Crystal & Space group & Theory & Result \\
\hline
YNiIn2 & Cmcm & r²SCAN & elastic compliance S$_{11}$ at 0 K 12.6 1/TPa; elastic compliance S$_{22}$ at 0 K 9.24 1/TPa; elastic compliance S$_{33}$ at 0 K 13.8 1/TPa; elastic compliance S$_{12}$ at 0 K -2.09 1/TPa; elastic compliance S$_{13}$ at 0 K -7.47 1/TPa; elastic compliance S$_{23}$ at 0 K -2.48 1/TPa \\
tetragonal Cu1 O1 Rb1 & I4/mmm & r²SCAN & elastic compliance sum S$_{11}$ + S$_{12}$ at 0 K 15.4 1/TPa; elastic compliance S$_{13}$ at 0 K -4.46 1/TPa; elastic compliance S$_{33}$ at 0 K 20.3 1/TPa \\
CuMgVO4 & Cmcm & r²SCAN & elastic compliance S$_{11}$ at 0 K 5.49 1/TPa; elastic compliance S$_{22}$ at 0 K 7.34 1/TPa; elastic compliance S$_{33}$ at 0 K 6.91 1/TPa; elastic compliance S$_{12}$ at 0 K -1.47 1/TPa; elastic compliance S$_{13}$ at 0 K -0.92 1/TPa; elastic compliance S$_{23}$ at 0 K -3.47 1/TPa \\
NbBO4 & I41/amd & r²SCAN & elastic compliance sum S$_{11}$ + S$_{12}$ at 0 K 2.26 1/TPa; elastic compliance S$_{13}$ at 0 K -0.69 1/TPa; elastic compliance S$_{33}$ at 0 K 2.03 1/TPa \\